Computed values

Within r²SCAN, triclinic Ga1 Mn1 S5 Sr2 (space group P1) is found to have a bulk over shear modulus of 1.78, a longitudinal sound speed of 4.68 km/s, a transverse sound speed of 2.66 km/s, a mean sound speed of 2.95 km/s, a Debye temperature of 311 K and a minimum lattice thermal conductivity of 0.70 W/(m K).
Within r²SCAN, hexagonal P12 Ru19 Tb5 (space group P-62m) (remark: metallic, and in good metals electrons carry most of the heat) is found to have a bulk over shear modulus of 2.34, a longitudinal sound speed of 6.04 km/s, a transverse sound speed of 3.15 km/s, a mean sound speed of 3.53 km/s, a Debye temperature of 428 K and a minimum lattice thermal conductivity of 1.1 W/(m K).